First-principles data

We ran PBEsol on NiAuTe (#216) and found that its elastic stiffness c44 is 9.00 GPa, its VRH Poisson's ratio is 0.454, its aggregate compressional wave velocity VP is 3.434 km s⁻¹, its polycrystalline transverse sound velocity is 0.999 km s⁻¹ and its θD^el is 128.2 K. When Sr2Au2PAs (#187) is calculated with PET-OMat-S (machine-learned potential), the elastic stiffness c44 is 26.64 GPa, the VRH Poisson's ratio is 0.267, the aggregate compressional wave velocity VP is 3.678 km s⁻¹, the polycrystalline transverse sound velocity is 2.074 km s⁻¹ and the θD^el is 236.2 K. We ran MACE-MPA-0 (machine-learned potential) on Sc3As2Bi (#194) and found that its elastic stiffness c44 is 62.61 GPa, its VRH Poisson's ratio is 0.250, its aggregate compressional wave velocity VP is 4.761 km s⁻¹, its polycrystalline transverse sound velocity is 2.749 km s⁻¹ and its θD^el is 321.4 K. We ran PET-OMat-S+D3(BJ) (machine-learned potential) on Zn3Se2Te (#119) and found that its elastic stiffness c44 is 33.43 GPa, its VRH Poisson's ratio is 0.314, its aggregate compressional wave velocity VP is 4.054 km s⁻¹, its polycrystalline transverse sound velocity is 2.112 km s⁻¹ and its θD^el is 242.3 K. When ZrRu2Ge2 (#139) is calculated with PET-OMAD-S (machine-learned potential), the elastic stiffness c44 is 43.68 GPa, the ω_max(Γ) of the simulation cell is 308.9 1/cm, the VRH Poisson's ratio is 0.367, the aggregate compressional wave velocity VP is 5.166 km s⁻¹, the polycrystalline transverse sound velocity is 2.365 km s⁻¹ and the θD^el is 313.0 K. When magnesium germanium nitride (MgGeN2) (#166) is calculated with PET-OMAD-S (machine-learned potential), the elastic stiffness c44 is 123.7 GPa, the VRH Poisson's ratio is 0.186, the aggregate compressional wave velocity VP is 8.502 km s⁻¹, the polycrystalline transverse sound velocity is 5.280 km s⁻¹ and the θD^el is 819.4 K. We ran SevenNet-0 (machine-learned potential) on Y2Pt4ZnAl3 (#115) and found that its elastic stiffness c44 is 22.06 GPa and its VRH Poisson's ratio is 0.440. When LaAuZnBi2 (#156) is calculated with PET-OMat-S (machine-learned potential), the elastic stiffness c44 is 14.53 GPa, the VRH Poisson's ratio is 0.319, the aggregate compressional wave velocity VP is 2.679 km s⁻¹, the polycrystalline transverse sound velocity is 1.381 km s⁻¹ and the θD^el is 147.0 K. When Co5Pt2PdNi2 (#123) is calculated with MACE-MPA-0 (machine-learned potential), the elastic stiffness c44 is 133.1 GPa, the VRH Poisson's ratio is 0.290, the aggregate compressional wave velocity VP is 5.370 km s⁻¹, the polycrystalline transverse sound velocity is 2.919 km s⁻¹ and the θD^el is 416.8 K. When Sc2NiZn (#225) is calculated with PBEsol, the elastic stiffness c44 is 47.32 GPa, the direction-averaged Drude plasma frequency is 4.408 eV, the directionally averaged resistivity–mean free path product is 11.59 10⁻¹⁶ Ω m², the VRH Poisson's ratio is 0.316, the aggregate compressional wave velocity VP is 5.402 km s⁻¹ and the polycrystalline transverse sound velocity is 2.801 km s⁻¹. We ran HSE06+D3(BJ) on Ta3S2 (#139) and found that its elastic stiffness c44 is 62.91 GPa and its VRH Poisson's ratio is 0.273. When Rb5AgO2Te (P4/mmm) is calculated with MACE-MPA-0 (machine-learned potential), the elastic stiffness c44 is 5.76 GPa, the ω_max(Γ) of the simulation cell is 504.2 1/cm, the VRH Poisson's ratio is 0.307, the aggregate compressional wave velocity VP is 2.928 km s⁻¹, the polycrystalline transverse sound velocity is 1.545 km s⁻¹ and the θD^el is 157.5 K. When RbSc2TlSe4 (#187) is calculated with PET-OMAD-S (machine-learned potential), the elastic stiffness c44 is 25.97 GPa, the VRH Poisson's ratio is 0.265, the aggregate compressional wave velocity VP is 3.709 km s⁻¹, the polycrystalline transverse sound velocity is 2.097 km s⁻¹ and the θD^el is 235.2 K. We ran PET-OMat-S (machine-learned potential) on NbMoCN (#156) and found that its elastic stiffness c44 is 194.7 GPa, its VRH Poisson's ratio is 0.244, its aggregate compressional wave velocity VP is 8.364 km s⁻¹, its polycrystalline transverse sound velocity is 4.864 km s⁻¹ and its θD^el is 725.2 K. We ran PBEsol on MgLu2HfO6 (#148) and found that its elastic stiffness c44 is 44.98 GPa, its VRH Poisson's ratio is 0.245, its aggregate compressional wave velocity VP is 4.901 km s⁻¹, its polycrystalline transverse sound velocity is 2.848 km s⁻¹ and its θD^el is 405.7 K. We ran PBEsol on ScPtCuIn (F-43m) and found that its elastic stiffness c44 is 71.98 GPa, its direction-averaged Drude plasma frequency is 5.153 eV, its directionally averaged resistivity–mean free path product is 11.13 10⁻¹⁶ Ω m² and its VRH Poisson's ratio is 0.369. When ZrNi6Si4 (#187) is calculated with PET-OMat-S (machine-learned potential), the elastic stiffness c44 is 93.78 GPa and the VRH Poisson's ratio is 0.314. When ZrPtS2Te2 (P3m1) is calculated with r²SCAN+rVV10, the elastic stiffness c44 is 7.20 GPa and the VRH Poisson's ratio is 0.277. When BaFeSO6 (#149) is calculated with PBEsol, the elastic stiffness c44 is 41.53 GPa, the maximum local spin moment is 1.658 μB, the VRH Poisson's ratio is 0.309, the aggregate compressional wave velocity VP is 6.433 km s⁻¹, the polycrystalline transverse sound velocity is 3.384 km s⁻¹ and the θD^el is 486.6 K. We ran PET-MAD-S 1.6 (machine-learned potential) on In2Ga3P2Sb3 (#160) and found that its elastic stiffness c44 is 25.74 GPa, its VRH Poisson's ratio is 0.272, its Vickers hardness predicted by an empirical model is 4.305 GPa, its aggregate compressional wave velocity VP is 4.178 km s⁻¹, its polycrystalline transverse sound velocity is 2.339 km s⁻¹ and its θD^el is 256.5 K. When Ti3VGa2N2 (P3m1) is calculated with MACE-MPA-0 (machine-learned potential), the elastic stiffness c44 is 91.12 GPa, the VRH Poisson's ratio is 0.250, the aggregate compressional wave velocity VP is 6.700 km s⁻¹, the polycrystalline transverse sound velocity is 3.866 km s⁻¹ and the θD^el is 547.4 K.